Crystal, Symmetry, Functional, Remark, Softest phonon mode frequency (negative if unstable) [cm⁻¹], Phonon cut-off frequency ν_max [cm⁻¹], Highest zone-center longitudinal optical phonon frequency [cm⁻¹]
BiAlF6, R-3, r2SCAN meta-GGA, has imaginary modes, -36, 695, 692